Computed values

monoclinic Ga5O6N (#12), H_i defect by the study of a defect in HSE06 (with r2SCAN+rVV10's lattice and size correction) => E_f(H_i⁺, E_F = E_VBM) from HSE06 referenced to H2(g) -2.16 eV